Simulation summary

SrCrF₄ [I4/mcm], evaluated at temperature T = 300 K by r2SCAN+U => cubic anharmonic force as a percentage of the harmonic force at classical thermal displacements 21, % of heat-carrying phonon scattering from 4ph processes 16, Wigner coherence term as a percentage of total κ_L 8
HfSiO₄ [I4₁/amd], B replacing O by r2SCAN with HSE06 band edges (remark: further charges may be stable) => unpaired-spin count for q = +3 0.00, unpaired-spin count for q = +1 0.00, unpaired-spin count for q = 0 1, unpaired-spin count for q = -1 2, unpaired-spin count for q = -2 1, unpaired-spin count for q = -3 0.00
CdZnTe₂ [P-4m2], Te antisite on the Zn site, Δμ at the growth limit of lowest defect ΔH_f by r2SCAN+rVV10 with HSE06 band edges (remark: further charges may be stable) => ΔH_f (E_F = E_VBM + E_g/2) 1.48 eV
AlB2-type ZrB2 [P6/mmm], -2.4% uniaxial strain along [1-100], other dimensions held by PBEsol => electronic DOS in a window of about ±0.2 eV centered on the Fermi energy 0.096 states/eV per atom, strain energy per atom 11.24 meV per atom, longitudinal stress in uniaxial tension (+) or compression (−) -15.25 GPa
Mg₂BiH [Pnma] by r²SCAN => m_e*[010] 0.23 m0, electron effective mass along a 0.42 m0, electron effective mass along c 0.44 m0
TiNb₆Pt [Amm2] by r²SCAN => resistivity–mean free path product along the worst axis 10.6 ×10⁻¹⁶ Ω m²
SbSiTe₃ [R-3] by r2SCAN+rVV10 => pressure coefficient of the band gap dE_g/dP -124 meV/GPa, calculated band-gap deformation potential dE_g/d ln V 2.70 eV, calculated direct-gap volume deformation potential a_V 3.08 eV, bulk modulus 21.8 GPa
TaV₂O₆ [Amm2] by r2SCAN+U => bulk elastic modulus 215 GPa
one-dimensional long-period superstructure PdCu₃ (112) [P4/mmm] by r²SCAN => surface energy per unit area 1.8 J m⁻²
KAsOF₄ [P2₁/c] by r²SCAN => bulk elastic modulus 18 GPa
4H-SiC, Ca replacing Si, at (0, 0, 0), Wyckoff 2a by r2SCAN with HSE06 band edges => zero-phonon line energy E_ZPL for capture of a hole by the defect with charge -2 1.76 eV, lattice relaxation energy for hole capture by the -2 charge state 0.28 eV, average vibrational quantum for hole capture by a center of charge -2 66 meV, lower limit on the Huang–Rhys factor for hole capture by a center of charge -2 4.3, ΔE_b (classical, nonradiative hole capture, q = -2) 1.93 eV, peak emission energy E_em for hole capture at charge -2 (if radiative) 1.47 eV
CoAlGe [P4/nmm] by PET-OMat-S (machine-learned potential) => atomic volume 15 Å³/atom
LuCu₅ (111) [F-43m], 3 Cu termination above Lu by r²SCAN => electron work function 4.7 eV
ScHf₄Zr₃N₈ [R-3m] by r²SCAN (remark: metallic, and in good metals electrons carry most of the heat) => B/G 1.59, longitudinal acoustic velocity 6.92 km s⁻¹, S-wave velocity V_S 4.05 km s⁻¹, average elastic wave velocity v_m 4.49 km s⁻¹, Debye temperature θ_D 588 K, minimum phonon thermal conductivity 1.6 W/(m·K)
Ni₇Ge [P-6m2] by r²SCAN => density of states at the Fermi level 1.32 per eV per atom
Hf₄ZnSnC₂ [P-6m2] by WC => calculated bandgap 0.0 eV
InAlP₂ [P-4m2], P antisite on the In site by DD-RSH-CAM => ZPL position for electron capture by a center of charge +2 1.25 eV, Franck–Condon shift for electron capture at charge +2 0.25 eV, average phonon energy for electron capture in charge state +2 35 meV, lower limit of the Huang-Rhys parameter for electron capture at q = +2 7.2, classical CC-diagram barrier to nonradiative electron trapping by a defect of charge +2 1.00 eV, emission peak energy for radiative electron capture in charge state +2 1.00 eV
cristobalite-type BAsO₄ [I-4], -2.4% isotropic strain within the (110) plane by G0W0+BSE => electron–hole binding energy of the lowest direct excitonic state 1.681 eV, energy of the lowest optically active exciton 6.733 eV, n_BSE(589 nm) 1.721 [measured: unstrained BAsO4 (tetragonal, I-4): refractive index 1.68 (at 589 nm)]
KAgTe [P63/mmc] by r2SCAN+rVV10 (remark: without LO-TO splitting) => highest optical phonon frequency at Γ 148 cm⁻¹
Ba₄Zr₃O₁₀ [I4/mmm], mobile electrons by r2SCAN + spin-orbit coupling => peak thermoelectric power factor per relaxation time at 300 K 6.3 ×10¹⁰ W/(m K² s), peak thermoelectric power factor per relaxation time at 600 K 19 ×10¹⁰ W/(m K² s), peak thermoelectric power factor per relaxation time at 900 K 37 ×10¹⁰ W/(m K² s)
Ag2BiScS4 [P2/m], holes by r2SCAN + spin-orbit coupling (remark: The undoped crystal's own electrons and holes change the coefficient by 10 μV/K or more up to 10¹⁸ per cm³ at 900 K, and the second set's often at heavier doping and lower temperature too. Those values hang on the gap, and on giving electrons and holes the same relaxation time. r2SCAN usually makes a gap too narrow. HSE06 gives these bands a gap of 1.15 eV) => thermopower at 300 K for a doping level of 1e+18 cm⁻³ 370 uV/K, thermopower at 300 K for a doping level of 1e+19 cm⁻³ 190 uV/K, thermopower at 300 K for a doping level of 1e+20 cm⁻³ 112 uV/K, thermopower at 300 K for a doping level of 1e+21 cm⁻³ 52 uV/K
orthorhombic Zr₂WO₄(PO₄)₂, Zr antisite on the W site by r2SCAN with HSE06 band edges => emission FWHM at 300 K for electron capture in charge state -1 0.78 eV
ScHf₃Ir₁₂ [P4/mmm], neutral Hf vacancy defect (site 2 of 2), supercell of 32 atoms by HISS => electronic DOS in a window of about ±0.4 eV centered on the Fermi energy 0.509 states/eV per atom
PbTaF7 [P21/m] by r²SCAN => valence-band separation E_v1 − E_v2 0.03 eV
Zr₃NiIr₂Al₃ [P-62m] by r²SCAN => Ni NQCC (absolute value) 10.8 MHz, position of the highest-frequency peak in the nickel NQR spectrum 5.38 MHz, aluminum electric field gradient (V_zz) 0.89 ×10²¹ V/m², η of the EFG at Al 0.52, Al NQCC (absolute value) 3.16 MHz, position of the highest-frequency peak in the aluminum NQR spectrum 0.904 MHz
Cs2IrF6 [P-3m1] by r²SCAN => splitting between the top valence band and the next same-spin band 0.00 eV
NaIn₂I₂Cl [C2/c] by SCAN (remark: doubtful: it includes the strain energy of another functional's geometry) => ΔH_mix relative to NaIn₂I₃ (Immm) and NaIn₂Cl₃ (Immm) -20.13 meV per atom
Co₂PtNiAl₂ [P4mm] by r²SCAN => calculated bandgap 0.0 eV
SrScAu2Ga2 [P-3m1] by PBEsol+SOC => electronic DOS in a window of about ±0.2 eV centered on the Fermi energy 0.467 states/eV per atom
Hg₆Si₂O₇ [C2/m] by r²SCAN => rms atomic displacement of mercury per Cartesian direction at 0 K 0.039 Å, rms atomic displacement of silicon per Cartesian direction at 0 K 0.043 Å, rms atomic displacement of oxygen per Cartesian direction at 0 K 0.063 Å
SiO₂ [C222₁], mobile electrons by HSE06 + spin-orbit coupling => thermopower at 300 K for a doping level of 1e+18 cm⁻³ -416 uV/K, thermopower at 300 K for a doping level of 1e+19 cm⁻³ -224 uV/K, thermopower at 300 K for a doping level of 1e+20 cm⁻³ -74 uV/K
NaTl₂AlF₆ (110) [Fm-3m], 11.7 Å thin film by HSE06 => mean nearest-neighbour distance 2.062 Å, slab thickness between the outermost nuclei 11.21 Å, minimum atomic pair distance r_min 1.790 Å